DFT results

Zr2CuAs4 in P-4m2 was studied in DFT (r2SCAN), where its As 4p PDOS per atom integrated over occupied states equals 3.7 and its EF-referenced center of mass of the occupied As 4p partial DOS equals -3.88 eV.

SrLa11 in P6/mmm was studied in DFT (r2SCAN), where its La 5d PDOS per atom integrated over occupied states equals 2.3, its EF-referenced center of mass of the occupied La 5d partial DOS equals -0.84 eV, its La 4f PDOS per atom integrated over occupied states equals 0.1 and its EF-referenced center of mass of the occupied La 4f partial DOS equals -0.55 eV.

EuMn7O12 in Im-3 was studied in r²SCAN+U, where its Eu 5d PDOS per atom integrated over occupied states equals 1.0, its EF-referenced center of mass of the occupied Eu 5d partial DOS equals -4.78 eV, its Eu 4f PDOS per atom integrated over occupied states equals 6.6, its EF-referenced center of mass of the occupied Eu 4f partial DOS equals -0.76 eV, its Mn 3d PDOS per atom integrated over occupied states equals 4.9 and its EF-referenced center of mass of the occupied Mn 3d partial DOS equals -4.73 eV.

LaInPO in R-3m was studied in DFT (r2SCAN), where its La 5d PDOS per atom integrated over occupied states equals 1.4, its barycentre of the filled part of the La 5d band referenced to the valence band edge Ev equals -3.68 eV, its La 4f PDOS per atom integrated over occupied states equals 0.2, its barycentre of the filled part of the La 4f band referenced to the valence band edge Ev equals -2.71 eV, its In 5s PDOS per atom integrated over occupied states equals 1.1 and its barycentre of the filled part of the In 5s band referenced to the valence band edge Ev equals -5.44 eV.

Sc4Al3Sn in Pmm2 was studied in DFT (r2SCAN), where its Sc 3d PDOS per atom integrated over occupied states equals 1.8, its EF-referenced center of mass of the occupied Sc 3d partial DOS equals -1.25 eV, its Al 3p PDOS per atom integrated over occupied states equals 2.6, its EF-referenced center of mass of the occupied Al 3p partial DOS equals -2.06 eV, its Sn 5s PDOS per atom integrated over occupied states equals 1.3 and its EF-referenced center of mass of the occupied Sn 5s partial DOS equals -7.86 eV.

Within DFT (r2SCAN), V6GaSn in Pm-3 is found to have a Sn 5s PDOS per atom integrated over occupied states of 1.3, an EF-referenced center of mass of the occupied Sn 5s partial DOS of -8.72 eV, a Sn 5p PDOS per atom integrated over occupied states of 3.3 and an EF-referenced center of mass of the occupied Sn 5p partial DOS of -3.50 eV.

Pd2AuBi in Fm-3m was studied in DFT (r2SCAN), where its Bi 6p PDOS per atom integrated over occupied states equals 3.1 and its EF-referenced center of mass of the occupied Bi 6p partial DOS equals -4.12 eV.

C11H17NO5 in P21 was studied in r²SCAN+rVV10, where its N 2p PDOS per atom integrated over occupied states equals 3.5 and its barycentre of the filled part of the N 2p band referenced to the valence band edge Ev equals -2.71 eV.

MnFe2B4 in Immm was studied in DFT (r2SCAN), where its Mn 3d PDOS per atom integrated over occupied states equals 5.7, its EF-referenced center of mass of the occupied Mn 3d partial DOS equals -3.13 eV, its Fe 3d PDOS per atom integrated over occupied states equals 6.7, its EF-referenced center of mass of the occupied Fe 3d partial DOS equals -3.10 eV, its B 2p PDOS per atom integrated over occupied states equals 2.7 and its EF-referenced center of mass of the occupied B 2p partial DOS equals -5.97 eV.

Cs3InS3 in C2/m was studied in r²SCAN+rVV10, where its Cs 5p PDOS per atom integrated over occupied states equals 5.9, its barycentre of the filled part of the Cs 5p band referenced to the valence band edge Ev equals -7.72 eV, its In 5s PDOS per atom integrated over occupied states equals 0.9, its barycentre of the filled part of the In 5s band referenced to the valence band edge Ev equals -5.50 eV, its In 5p PDOS per atom integrated over occupied states equals 1.6 and its S 3p PDOS per atom integrated over occupied states equals 5.1.

La2AlSi2 in P4/mbm was studied in DFT (r2SCAN), where its La 5d PDOS per atom integrated over occupied states equals 2.3, its EF-referenced center of mass of the occupied La 5d partial DOS equals -2.33 eV, its La 4f PDOS per atom integrated over occupied states equals 0.2, its EF-referenced center of mass of the occupied La 4f partial DOS equals -1.77 eV, its Al 3p PDOS per atom integrated over occupied states equals 1.9 and its EF-referenced center of mass of the occupied Al 3p partial DOS equals -2.73 eV.

Within DFT (r2SCAN), Y2NiRhAl in Imm2 is found to have an Y 4d PDOS per atom integrated over occupied states of 2.0, an EF-referenced center of mass of the occupied Y 4d partial DOS of -2.29 eV, a Ni 3d PDOS per atom integrated over occupied states of 8.9, an EF-referenced center of mass of the occupied Ni 3d partial DOS of -1.95 eV, a Rh 4d PDOS per atom integrated over occupied states of 8.4 and an EF-referenced center of mass of the occupied Rh 4d partial DOS of -2.66 eV.

K3Ba2PaSe6 in C2/m was studied in r²SCAN+rVV10, where its K 3p PDOS per atom integrated over occupied states equals 6.0, its barycentre of the filled part of the K 3p band referenced to the valence band edge Ev equals -12.97 eV, its Ba 5p PDOS per atom integrated over occupied states equals 6.0, its barycentre of the filled part of the Ba 5p band referenced to the valence band edge Ev equals -11.89 eV, its Pa 6d PDOS per atom integrated over occupied states equals 2.8 and its Pa 5f PDOS per atom integrated over occupied states equals 1.7.

Within DFT (r2SCAN), Hf2NbBi in P4/mmm is found to have a Bi 6p PDOS per atom integrated over occupied states of 3.5 and an EF-referenced center of mass of the occupied Bi 6p partial DOS of -3.73 eV.

Cr2RhIr in Cmmm was studied in DFT (r2SCAN), where its Cr 3d PDOS per atom integrated over occupied states equals 4.9, its EF-referenced center of mass of the occupied Cr 3d partial DOS equals -2.01 eV, its Rh 4d PDOS per atom integrated over occupied states equals 8.3, its EF-referenced center of mass of the occupied Rh 4d partial DOS equals -2.86 eV, its Ir 5d PDOS per atom integrated over occupied states equals 8.0 and its EF-referenced center of mass of the occupied Ir 5d partial DOS equals -3.22 eV.

La2Ir2In3 in C2/m was studied in DFT (r2SCAN), where its In 5s PDOS per atom integrated over occupied states equals 1.1, its EF-referenced center of mass of the occupied In 5s partial DOS equals -6.05 eV, its In 5p PDOS per atom integrated over occupied states equals 2.0 and its EF-referenced center of mass of the occupied In 5p partial DOS equals -2.98 eV.